Computed values

formula, symmetry, theory, remark, result
rhombohedral intermetallic LaCeMg2Hg4, R-3m, r²SCAN, -, magnetic moment per formula unit 0.00 μB
Li2OH3F3, Cmc21, GGA-PBE, -, net magnetic moment 0.00 μB per formula unit
monoclinic RuCsBrF5, P21/m, r2SCAN+rVV10, -, total magnetic moment 0.00 μB/formula unit
tetragonal Cs2NiBr5 (cesium nickel bromide), I4mm, PBEsol+SOC, -, magnetic moment 1.00 μB per formula unit
monoclinic AsTeI, C2/m, r2SCAN+rVV10, -, net magnetic moment per formula unit 0.00 μB
hexagonal Sc4RbAs2Te3, P-6m2, r²SCAN, -, net magnetic moment 0.00 μB per formula unit
orthorhombic KFeMoO5 (potassium iron molybdenum oxide), Pnna, r²SCAN, -, magnetic moment 0.00 μB/formula unit
orthorhombic GdNiH3 (gadolinium nickel hydride), Cmcm, r²SCAN, -, net moment per formula unit 7.9 μB
rhombohedral SrMoF6 (strontium molybdenum fluoride), R-3, HSE, -, total magnetic moment 2.0 μB per formula unit
Rb2MnF5, Cmc21, r2SCAN+U+rVV10, the magnetic order is undecided, total magnetic moment per formula unit 4.0 μB
tetragonal TlCu2PdO4 (thallium copper palladium oxide), I4/mmm, r2SCAN+rVV10, -, net magnetic moment 0.00 μB per formula unit
BaEuAg2Te2F2, P4mm, r²SCAN, -, magnetic moment per formula unit 7.00 μB